## cubic CaCd2La (space group Fm-3m, #225), using the CaLaRh2 cell parameters
DFT-r2SCAN results
average nearest-neighbor distance ⟨d_NN⟩: 3.020 Å
mean distance d_avg of the 8 nearest atoms from the Cd site: 3.020 Å

## rhombohedral F6FeV (space group R-3, #148), +2% (0001) biaxial strain, out-of-plane dimension fixed
DFT-PBEsol results
near-Fermi-level density of states (DOS, window half-width ≈ 0.2 eV): 0.583 states/eV per atom
DOS spin polarization near E_F: -100 %
highest spin magnetic moment among all atomic sites: 3.768 μ_B
strain energy: 0.789 meV atom⁻¹
mean in-plane stress σ_∥ (positive = tensile): 1.160 GPa

## hexagonal AgAl3Sn2Y3 (space group P-62m, #189)
DFT-r2SCAN results
L* value: 78
a* value: 0.00
CIELAB yellow-blue coordinate b*: -1
chroma C*: 1

## trigonal Ge5S2Se6Te2 (space group P3m1, #156)
r²SCAN+rVV10 results
lowest optical phonon frequency at Γ (imaginary shown as negative): -25.64 cm^-1

## orthorhombic FrTe3YZn (space group Cmcm, #63)
r²SCAN+rVV10 results
volume: 36.4 Å^3/atom

## rhombohedral I6KLaNa2 (space group R3, #146)
PBE0 results
calculated bandgap energy: 5.29 eV

## monoclinic B2Pd5 (space group C2/c, #15)
DFT-r2SCAN results
compression modulus: 198 GPa

## MoWN4 (space group Pmm2)
PBEsol+DMFT results
largest paramagnetic-state d-shell local moment at long times: 0.000 μ_B
maximum equal-time d-shell moment: 1.657 μ_B